1. orthorhombic K₃FrBr₄ in Cmmm, No. 65: B1WC cell volume V 628.4 Å³, number of formula units Z 2, volume per atom 39.27 Å³
2. SnGeBi4Se8 in Cm: r²SCAN+D3(BJ) volume of the conventional unit cell 785.1 Å³, number of formula units Z 2
3. monoclinic CuAgSiTe₃ in Cc, No. 9: r²SCANh volume of the unit cell 672.5 Å³, number of formula units Z 4
4. tetragonal MgCuAgSiSe₄ in I-4, No. 82: AM05 cell volume V 371.3 Å³, number of formula units Z 2
5. cubic Ti in Pm-3n, No. 223: DFT-PBEsol cell volume 133.5 Å³, number of atoms in the cell 8, volume per atom 16.69 Å³
6. trigonal Bi₄Sb₂S₃ in P-3m1, No. 164: PET-OMat-S+D3(BJ) (machine-learned potential) unit cell volume (9 atoms) 252.0 Å³
7. orthorhombic NiNd₂BaO₅ in Immm, No. 71: r²SCAN+rVV10 unit-cell volume (18 atoms) 263.2 Å³
8. tetragonal Ge₂Si in I-4m2, No. 119: PET-OMAD-S (machine-learned potential) volume of the unit cell (Z = 4) 260.5 Å³
9. tetragonal ScLiK₂Cl₆ in I4/m, No. 87: DFT-r2SCAN volume of the unit cell 495.2 Å³, number of atoms in the cell 20
10. cubic NpP in Pm-3m, No. 221: MACE-MPA-0 (machine-learned potential) conventional cell volume 38.64 Å³, number of formula units Z 1
11. orthorhombic TaSrO₃ in Imma, No. 74: r²SCAN+rVV10 volume of the unit cell 259.3 Å³, number of atoms in the cell 20
12. orthorhombic Al₁₀NiCo₃Ti₂ in Amm2, No. 38: MACE-MPA-0 (machine-learned potential) volume of the unit cell (Z = 2) 441.2 Å³
13. tetragonal Al₂GaScN₄ in P-42m, No. 111: SevenNet-l3i5+D3(BJ) (machine-learned potential) cell volume 92.92 Å³, number of formula units Z 1
14. NaRb2TlI6 in R-3: DFT-PBEsol cell volume V (hexagonal axes, Z = 3) 1262 Å³
15. YMg5 in P6/mmm: DFT-HSE06 unit cell volume (6 atoms) 150.8 Å³, volume per atom 25.14 Å³
16. cubic GeP₂ in Pa-3, No. 205: DFT-HSE06 cell volume V 208.1 Å³, number of atoms in the cell 12